Simulation summary

Compound  Symmetry  Functional  Result
BaCaGe  P4/nmm  r2SCAN  elastic constant C11 62.1 GPa; elastic constant C12 5.5 GPa; elastic constant C13 23.2 GPa; elastic constant C33 57.2 GPa; elastic constant C44 12.2 GPa; elastic constant C66 23.9 GPa
Pd4Au3Zn  I4/mmm  r2SCAN  elastic constant C11 196 GPa; elastic constant C12 121 GPa; elastic constant C13 167 GPa; elastic constant C33 181 GPa; elastic constant C44 75.5 GPa; elastic constant C66 27.8 GPa
Co3Al4  R-3m  r2SCAN  elastic constant C11 293 GPa; elastic constant C12 84.0 GPa; elastic constant C13 57.1 GPa; elastic constant C33 245 GPa; elastic constant C44 79.0 GPa; elastic constant C14 -4.7 GPa
Ti(SO4)2  R3  r2SCAN  elastic constant C11 74.3 GPa; elastic constant C12 20.9 GPa; elastic constant C13 40.5 GPa; elastic constant C33 74.9 GPa; elastic constant C44 36.0 GPa; elastic constant C14 -7.6 GPa
AgCrTiS4  Cm  r2SCAN  elastic constant C46 -10.6 GPa
Y2Sc3Si4  P2_1/c  r2SCAN  elastic constant C46 3.7 GPa
C5H8N4O3  P2_1  r2SCAN+rVV10  elastic constant C46 0.9 GPa
Zr3NiIr2Zn2In  Amm2  r2SCAN  elastic constant C11 169 GPa; elastic constant C12 137 GPa; elastic constant C13 131 GPa; elastic constant C22 235 GPa; elastic constant C23 108 GPa; elastic constant C33 240 GPa
CuSiF6  P-1  r2SCAN  elastic constant C11 85.9 GPa; elastic constant C12 1.4 GPa; elastic constant C13 37.4 GPa; elastic constant C22 63.7 GPa; elastic constant C23 34.8 GPa; elastic constant C33 125 GPa
Y4Ni3Pt  Pmm2  r2SCAN  elastic constant C11 107 GPa; elastic constant C12 84.2 GPa; elastic constant C13 58.0 GPa; elastic constant C22 111 GPa; elastic constant C23 87.9 GPa; elastic constant C33 109 GPa
NiIrB  Fdd2  r2SCAN  elastic constant C44 41.6 GPa; elastic constant C55 126 GPa; elastic constant C66 51.2 GPa
CaTa6C3S6  C2/m  r2SCAN  elastic constant C44 37.1 GPa; elastic constant C55 36.8 GPa; elastic constant C66 93.0 GPa; elastic constant C15 -1.1 GPa; elastic constant C25 1.8 GPa; elastic constant C35 0.3 GPa
MgZrBi  P4/nmm  r2SCAN  elastic constant C11 106 GPa; elastic constant C12 50.5 GPa; elastic constant C13 37.4 GPa; elastic constant C33 138 GPa; elastic constant C44 32.1 GPa; elastic constant C66 54.2 GPa
Ti3Pd2In3  Immm  r2SCAN  elastic constant C11 164 GPa; elastic constant C12 68.0 GPa; elastic constant C13 112 GPa; elastic constant C22 164 GPa; elastic constant C23 103 GPa; elastic constant C33 162 GPa
LaBi3Ni4O12  P1  r2SCAN+U  elastic constant C11 251 GPa; elastic constant C12 107 GPa; elastic constant C13 89.4 GPa; elastic constant C22 238 GPa; elastic constant C23 103 GPa; elastic constant C33 188 GPa
MgBe2Te3  Cc  r2SCAN+rVV10 and r2SCAN  elastic constant C11 93.8 GPa; elastic constant C12 36.5 GPa; elastic constant C13 26.3 GPa; elastic constant C22 95.7 GPa; elastic constant C23 28.7 GPa; elastic constant C33 94.3 GPa
Sr2PdGa2  C2/m  r2SCAN  elastic constant C11 51.1 GPa; elastic constant C12 34.6 GPa; elastic constant C13 28.6 GPa; elastic constant C22 53.5 GPa; elastic constant C23 47.4 GPa; elastic constant C33 71.4 GPa
ZnNiPtO4  Imma  r2SCAN+U  elastic constant C44 73.7 GPa; elastic constant C55 59.5 GPa; elastic constant C66 47.4 GPa
Ca2Zn2Ge  C2/m  r2SCAN  elastic constant C44 42.6 GPa; elastic constant C55 31.8 GPa; elastic constant C66 33.3 GPa; elastic constant C15 4.0 GPa; elastic constant C25 1.7 GPa; elastic constant C35 6.5 GPa
Cr23C6-type Sc2Ni21B6  -  r2SCAN  elastic constant C11 349 GPa; elastic constant C12 171 GPa; elastic constant C44 99.0 GPa
CaCoN3  C2/m  r2SCAN  elastic constant C44 12.2 GPa; elastic constant C55 16.4 GPa; elastic constant C66 10.2 GPa; elastic constant C15 2.9 GPa; elastic constant C25 -2.9 GPa; elastic constant C35 -11.2 GPa
ordered BaZn2In1.5Al0.5  P-4m2  r2SCAN  elastic constant C11 87.4 GPa; elastic constant C12 17.1 GPa; elastic constant C13 36.0 GPa; elastic constant C33 77.6 GPa; elastic constant C44 23.4 GPa; elastic constant C66 24.4 GPa
MgNbPd4  C2/m  r2SCAN  elastic constant C44 74.2 GPa; elastic constant C55 53.4 GPa; elastic constant C66 44.2 GPa; elastic constant C15 -18.1 GPa; elastic constant C25 -16.0 GPa; elastic constant C35 34.0 GPa
Ag2Sn3Te4  C2/m  r2SCAN+rVV10  elastic constant C11 62.7 GPa; elastic constant C12 38.8 GPa; elastic constant C13 23.7 GPa; elastic constant C22 76.8 GPa; elastic constant C23 16.1 GPa; elastic constant C33 52.5 GPa
Dy2Rh3Si5  C2/c  r2SCAN  elastic constant C11 247 GPa; elastic constant C12 143 GPa; elastic constant C13 104 GPa; elastic constant C22 252 GPa; elastic constant C23 107 GPa; elastic constant C33 238 GPa
Fe2Rh2Pt5  Fmmm  r2SCAN  elastic constant C11 330 GPa; elastic constant C12 198 GPa; elastic constant C13 199 GPa; elastic constant C22 341 GPa; elastic constant C23 200 GPa; elastic constant C33 325 GPa
Sc4Co7Si6  Im-3m  r2SCAN  elastic constant C11 296 GPa; elastic constant C12 91.0 GPa; elastic constant C44 128 GPa
ThSiS  I4/mmm  r2SCAN  elastic constant C11 198 GPa; elastic constant C12 61.8 GPa; elastic constant C13 66.9 GPa; elastic constant C33 184 GPa; elastic constant C44 66.4 GPa; elastic constant C66 77.6 GPa
Tl2Cu(SO4)2·6H2O  P21/c  r2SCAN  elastic constant C46 0.0 GPa
C9H4FeN2O4  P2_1/c  r2SCAN+rVV10  elastic constant C11 58.9 GPa; elastic constant C12 37.4 GPa; elastic constant C13 49.9 GPa; elastic constant C22 46.9 GPa; elastic constant C23 29.2 GPa; elastic constant C33 60.7 GPa
NbPd9Cu2  P4/mmm  r2SCAN  elastic constant C11 233 GPa; elastic constant C12 164 GPa; elastic constant C13 158 GPa; elastic constant C33 228 GPa; elastic constant C44 86.9 GPa; elastic constant C66 88.4 GPa
IrBr3  C2/m  r2SCAN+rVV10  elastic constant C11 77.6 GPa; elastic constant C12 28.5 GPa; elastic constant C13 9.9 GPa; elastic constant C22 78.0 GPa; elastic constant C23 10.6 GPa; elastic constant C33 28.9 GPa